Task: estimate the GGA-PBEsol result for the Au-Ni-Ag-In compound AuNiAgIn (space group F222).
Answer: mean distance from Ni to its 12 nearest neighbours 2.827 Å